Simulation summary

Within r²SCAN+rVV10, C₄H₇I₂NS₂ (Cc, No. 9) is found to have an elastic constant (C44) of 3.8 GPa, an elastic constant (C55) of 4.9 GPa, an elastic constant (C66) of 10.9 GPa, an elastic constant (C15) of 0.6 GPa, an elastic constant (C25) of 0.2 GPa and an elastic constant (C35) of 0.0 GPa. Within r²SCAN+rVV10, Sc4ZrSb5 (Immm) is found to have an elastic constant (C44) of 30.5 GPa, an elastic constant (C55) of 78.8 GPa and an elastic constant (C66) of 30.2 GPa. Fe(PO₄)F (C2/c, No. 15) was studied in r²SCAN+U, where its elastic constant (C44) equals 21.8 GPa, its elastic constant (C55) equals 68.2 GPa, its elastic constant (C66) equals 35.6 GPa, its elastic constant (C15) equals -14.3 GPa, its elastic constant (C25) equals 10.0 GPa and its elastic constant (C35) equals 22.9 GPa. Within r²SCAN, PdAu2Ga6 (Immm) is found to have an elastic constant (C44) of 25.0 GPa, an elastic constant (C55) of 12.3 GPa and an elastic constant (C66) of 26.6 GPa. Na2Cr2O7 (P-1) was studied in r²SCAN, where its elastic constant (C44) equals 10.0 GPa, its elastic constant (C55) equals 15.4 GPa, its elastic constant (C66) equals 11.8 GPa, its elastic constant (C14) equals 1.0 GPa, its elastic constant (C15) equals -9.3 GPa and its elastic constant (C16) equals -6.8 GPa. Ba₅Sr₄Ca₃ (P1̄, No. 2) was studied in r²SCAN, where its elastic constant (C11) equals 19.3 GPa, its elastic constant (C12) equals 5.3 GPa, its elastic constant (C13) equals 7.6 GPa, its elastic constant (C22) equals 24.6 GPa, its elastic constant (C23) equals 2.7 GPa and its elastic constant (C33) equals 24.9 GPa. Within r²SCAN, alpha-CaF₂ is found to have an elastic constant (C11) of 172 GPa, an elastic constant (C12) of 48.6 GPa and an elastic constant (C44) of 35.3 GPa. In experiments on it, the C11 is 164.4 GPa (single crystal, 293 K, ultrasonic), the C12 is 46.6 GPa (fluorspar, single crystal, 298 K) and the C44 is 33.7 GPa (single crystal, 298 K, adiabatic). Mn₃PtO₈ (R3̄m, No. 166) was studied in r²SCAN+U+rVV10, where its elastic constant (C11) equals 345 GPa, its elastic constant (C12) equals 76.0 GPa, its elastic constant (C13) equals 27.4 GPa, its elastic constant (C33) equals 51.4 GPa, its elastic constant (C44) equals 15.1 GPa and its elastic constant (C14) equals 3.6 GPa. Sr7Ir4O19 (P-1) was studied in r²SCAN, where its elastic constant (C45) equals -1.7 GPa, its elastic constant (C46) equals 0.3 GPa and its elastic constant (C56) equals 2.5 GPa. Hf2Pd2GaSb (I-42d) was studied in r²SCAN, where its elastic constant (C11) equals 196 GPa, its elastic constant (C12) equals 109 GPa, its elastic constant (C13) equals 107 GPa, its elastic constant (C33) equals 194 GPa, its elastic constant (C44) equals 73.8 GPa and its elastic constant (C66) equals 73.7 GPa. Within r²SCAN, RhIrGe₄ (C2/c, No. 15) is found to have an elastic constant (C11) of 176 GPa, an elastic constant (C12) of 130 GPa, an elastic constant (C13) of 136 GPa, an elastic constant (C22) of 176 GPa, an elastic constant (C23) of 134 GPa and an elastic constant (C33) of 172 GPa. Bi₄Cu₃V₂O₁₄ (P1̄, No. 2) was studied in r²SCAN, where its elastic constant (C24) equals -5.4 GPa, its elastic constant (C25) equals 16.5 GPa, its elastic constant (C26) equals 2.7 GPa, its elastic constant (C34) equals -8.9 GPa, its elastic constant (C35) equals 17.7 GPa and its elastic constant (C36) equals 5.2 GPa. Within r²SCAN+rVV10, Mg₂CdSeS₂ (Cmc2₁, No. 36) is found to have an elastic constant (C11) of 84.0 GPa, an elastic constant (C12) of 49.1 GPa, an elastic constant (C13) of 42.3 GPa, an elastic constant (C22) of 83.0 GPa, an elastic constant (C23) of 42.1 GPa and an elastic constant (C33) of 88.3 GPa. Re₂SbO₆ (C2/c, No. 15) was studied in r²SCAN, where its elastic constant (C11) equals 304 GPa, its elastic constant (C12) equals 86.0 GPa, its elastic constant (C13) equals 50.6 GPa, its elastic constant (C22) equals 262 GPa, its elastic constant (C23) equals 174 GPa and its elastic constant (C33) equals 330 GPa. CoCr₃(PO₄)₄ (Pm, No. 6) was studied in r²SCAN+U, where its elastic constant (C11) equals 169 GPa, its elastic constant (C12) equals 31.9 GPa, its elastic constant (C13) equals 62.5 GPa, its elastic constant (C22) equals 175 GPa, its elastic constant (C23) equals 18.6 GPa and its elastic constant (C33) equals 188 GPa. Within r²SCAN+U, Mn₂TiO₆ (P3̄1m, No. 162) is found to have an elastic constant (C11) of 435 GPa, an elastic constant (C12) of 157 GPa, an elastic constant (C13) of 170 GPa, an elastic constant (C33) of 335 GPa, an elastic constant (C44) of 164 GPa and an elastic constant (C15) of 3.2 GPa.